Simulation summary

VPd5Cu4 (P4/mmm) by EV93 (remark: another spin order may be lower) → net magnetic moment 1.65 μB/formula unit
titanium arsenide (TiAs) (P-6m2) by AM05 (remark: another spin order may be lower) → net magnetic moment 0.71 μB/formula unit
Ba32Y15CuO48F16 (Cm) by DFT-r2SCAN → net magnetic moment 0.00 μB/formula unit
PdH (F-43m) by DFT-r2SCAN → net magnetic moment 0.00 μB/formula unit
barium copper oxide (Ba2CuO3) (C2/m) by r²SCAN+U → net magnetic moment 0.00 μB/formula unit
intermetallic AgCo8 (I4/mmm) by SOGGA (remark: another spin order may be lower) → net magnetic moment 12.80 μB/formula unit
KBiOTe (P4/nmm) by DFT-HSE06 → net magnetic moment 0.00 μB/formula unit
FePd2PtNi4 (P2/m) by DFT-PBEsol (remark: doubtful: it relaxed to a cell whose proportions differ from the given one's by over 8%; another spin order may be lower) → net magnetic moment 6.57 μB/formula unit